{"formula": "C13H13F3O3S", "sg": "Cc", "xc": "r2SCAN+rVV10 shifted to the HSE06 gap", "refractive index n (λ → ∞)": 1.65, "high-frequency dielectric constant": 2.73, "optical constant n at 589 nm": 1.68, "static electronic birefringence": 0.192, "refractive-index anisotropy at 589 nm": 0.214, "Abbe's number": 30}
{"formula": "Tl3Zn2F7", "sg": "I4/mmm, tetragonal", "xc": "r2SCAN", "number of electrons in occupied 6s states per Tl atom": 1.9, "centroid of the occupied Tl 6s PDOS (E_VBM = 0) [eV]": -2.08, "number of electrons in occupied 6p states per Tl atom": 0.5, "centroid of the occupied Tl 6p PDOS (E_VBM = 0) [eV]": -3.23, "number of electrons in occupied 3d states per Zn atom": 10, "centroid of the occupied Zn 3d PDOS (E_VBM = 0) [eV]": -3.72}
{"formula": "Gd2Ag2SeS3", "sg": "Cm, monoclinic", "xc": "r2SCAN", "m*_DOS (electrons) [m0]": 0.44, "CB effective density of states at 300 K [cm^-3]": 7.4e+18, "E(next same-spin CB) − E(lowest CB) [eV]": 0.27, "effective hole mass [m0]": 0.69, "valence-band density-of-states effective mass [m0]": 0.67, "effective DOS Nv (T = 300 K) [cm^-3]": 1.4e+19}
{"formula": "AuGaSnS4", "sg": "I-4, tetragonal", "case": "on the lattice of AgGaSnS4", "xc": "mBEEF", "calculated band-gap energy [eV]": 0.97}
{"formula": "half-Heusler MnPdTe", "xc": "r2SCAN", "calculated SOC-corrected band gap [eV]": 0.00}
{"formula": "VNi2Si2", "sg": "I4/mmm, tetragonal", "xc": "HSE06", "calculated band-gap energy [eV]": 0.00}
{"formula": "ErMo2Al4", "sg": "I4/mmm", "xc": "r2SCAN", "electronic density of states at the Fermi level N(EF) [per eV per atom]": 0.44}
{"formula": "YAu2Ga", "sg": "P6_3/mmc, hexagonal", "case": "(0001) facet, Ga-terminated, with Au beneath", "xc": "r2SCAN", "workfunction [eV]": 4.60}
{"formula": "MnVTe3", "sg": "P21/m", "xc": "r2SCAN+rVV10", "elastic modulus c46 [GPa]": 7.6}
{"formula": "Er7IrI12", "sg": "R-3, rhombohedral", "xc": "r2SCAN+rVV10 shifted to the HSE06 gap", "refractive index n (λ → ∞)": 2.64, "high-frequency dielectric constant": 6.97, "optical constant n at 589 nm": 2.93, "static electronic birefringence": 0.214, "refractive-index anisotropy at 589 nm": 0.649, "E_onset (direct absorption, α = 1/μm) [eV]": 0.86}
{"formula": "LaAlO3 (lanthanum aluminate)", "sg": "Imma, orthorhombic", "case": "(121) facet, terminated by 2 O, with O beneath, from the bulk band edges", "xc": "r2SCAN", "surface electron affinity χ [eV]": 2.50}
{"formula": "Hf3ZrO8", "sg": "P1, triclinic", "case": "Zr_Hf center, site 1a at 0 0 0, in the growth that favours it most", "xc": "r2SCAN with HSE06 band edges", "remark": "further charges may be stable", "E_f(q = 0, EF = E_VBM) [eV]": 0.17, "E_f(q = -1, EF = E_VBM) [eV]": 6.00, "E_f(q = -2, EF = E_VBM) [eV]": 12.00}
{"formula": "Li2CrO4 (lithium chromate)", "sg": "R-3, rhombohedral", "xc": "r2SCAN", "principal EFG component Vzz at the Cr site [×10²¹ V/m²]": 1.00, "electric field gradient asymmetry η at the chromium nucleus": 0.28, "magnitude of CQ(Cr) [MHz]": 3.62, "highest Cr NQR frequency [MHz]": 1.83}
{"formula": "Ta3SnC2", "sg": "P6_3/mmc, hexagonal", "xc": "r2SCAN", "electronic density of states at the Fermi level N(EF) [per eV per atom]": 0.36}
{"formula": "NiPd3Cu4", "sg": "Immm, orthorhombic", "xc": "r2SCAN", "Fermi-level DOS projected onto Ni 3d orbitals (per eV per Ni atom)": 1.83, "Fermi-level DOS projected onto Pd 4d orbitals (per eV per Pd atom)": 0.50, "Fermi-level DOS projected onto Cu 3d orbitals (per eV per Cu atom)": 0.17}
{"formula": "Sc2Rh3In2", "sg": "R-3m, rhombohedral", "xc": "r2SCAN", "remark": "metallic, and in good metals electrons carry most of the heat", "carrier thermal conductivity at 300 K according to the Wiedemann–Franz law [W/mK]": 53, "B/G": 2.94, "compressional wave velocity [km s⁻¹]": 4.75, "shear wave velocity [km s⁻¹]": 2.30, "average speed of sound [km s⁻¹]": 2.58, "θD [K]": 292, "minimum phonon thermal conductivity [W/mK]": 0.75}
{"formula": "Ag2Br3", "sg": "C2/m, monoclinic", "xc": "r2SCAN+rVV10", "average Bader volume per Ag atom [Å^3]": 18.5, "average Bader volume per Br atom [Å^3]": 31.0}
{"formula": "L12 FePd3", "case": "-1.6% uniaxial strain along [110]", "xc": "MEAM (force field)", "volume [Å³/atom]": 14.2}
{"formula": "Pt2SeS", "sg": "Fmmm, orthorhombic", "case": "-2.25% uniaxial strain along [100]", "xc": "PBEsol", "remark": "without LO-TO splitting", "ω_max(Γ) [1/cm]": 399}
{"formula": "Zr3VO", "sg": "Pm-3m, cubic", "xc": "r2SCAN", "largest atom-resolved magnetic moment [μB]": 1.89, "volume magnetization μ0M [T]": 0.00, "magnitude of the spin polarization at the Fermi level [%]": 0.00, "energy of the lowest non-ferromagnetic order relative to the ferromagnetic state [meV per magnetic atom]": -37}
{"formula": "amorphous 93.6TiO2·6.4Nb2O5", "xc": "r2SCAN+rVV10", "remark": "a learned potential made the glass", "amorphous limit of thermal conductivity (Cahill–Pohl) at 300 K [W/mK]": 1.1, "high-temperature limit of the Cahill-Pohl minimum thermal conductivity [W/mK]": 1.3, "longitudinal speed of sound [km s⁻¹]": 6.03, "vT [km s⁻¹]": 3.19}
{"formula": "ZrTi2CuGa2", "sg": "I4/mmm, tetragonal", "xc": "PBEsol", "lowest zone-center optical phonon frequency (negative if imaginary) [1/cm]": 89.91}
{"formula": "B5As3S3", "sg": "Pna2_1, orthorhombic", "case": "(230) facet", "xc": "r2SCAN+rVV10", "surface formation energy [J/m2]": 1.08}
{"formula": "Ag2AuSb", "sg": "I4/mmm, tetragonal", "xc": "r2SCAN", "number of electrons in occupied 5p states per Sb atom": 3.7, "barycentre of the filled part of the Sb 5p band referenced to the Fermi energy [eV]": -3.84}
{"formula": "ZnGa4Sb4Te", "sg": "P1", "case": "start: r²SCAN, carriers: electrons", "xc": "G0W0@r2SCAN", "smallest principal electron effective mass (G₀W₀) [m0]": 0.05, "largest principal electron effective mass (G₀W₀) [m0]": 0.06, "assured electron DOS mass mde from one-shot GW [m0]": 0.05, "G0W0 Fermi surface complexity factor for electrons": 0.9, "assured Fermi surface complexity factor for electrons from G0W0": 0.9}
{"formula": "wolframite-type iron vanadate", "sg": "P2/c, monoclinic", "xc": "r2SCAN+U", "remark": "elastically unstable", "elastic modulus c46 [GPa]": -37.6}
{"formula": "C14H13CoNO7", "sg": "P-1, triclinic", "xc": "r2SCAN+rVV10", "m*_DOS (electrons) [m0]": 2.9, "CB effective density of states at 300 K [cm^-3]": 1.2e+20, "E(next same-spin CB) − E(lowest CB) [eV]": 0.02, "E_CBM(opposite spin) − E_CBM [eV]": 0.03, "valence-band density-of-states effective mass [m0]": 11, "effective DOS Nv (T = 300 K) [cm^-3]": 9.1e+20}
{"formula": "La3Mo4O16F", "sg": "P-1, triclinic", "case": "H_i center", "xc": "r2SCAN with HSE06 band edges", "emission linewidth at 300 K for hole capture by the 0 charge state [eV]": 0.85}
{"formula": "Y5Tl4In", "sg": "P4/mmm, tetragonal", "xc": "r2SCAN", "magnetic moment per atom [μ_B/atom]": 0.01}
{"formula": "RbPu2Cl7", "sg": "Cmmm, orthorhombic", "xc": "r2SCAN+rVV10", "m*_DOS (electrons) [m0]": 7.1, "CB effective density of states at 300 K [cm^-3]": 4.7e+20, "E(next same-spin CB) − E(lowest CB) [eV]": 0.04, "valence-band density-of-states effective mass [m0]": 22, "effective DOS Nv (T = 300 K) [cm^-3]": 2.5e+21, "VB1–VB2 splitting in the spin channel of the VBM [eV]": 0.00}
{"formula": "Nd2SnS5", "sg": "Pbam, orthorhombic", "case": "at 600 K", "xc": "r2SCAN", "median mean free path of heat-carrying phonons [nm]": 6.1, "median velocity of the phonons responsible for heat conduction [km s⁻¹]": 2.2, "median heat-carrier lifetime [ps]": 2.8}
{"formula": "SrPtGe3", "sg": "I4mm, tetragonal", "case": "-1.5% biaxial strain in the (001) plane", "xc": "rev-vdW-DF2", "volume [Å³/atom]": 21.2}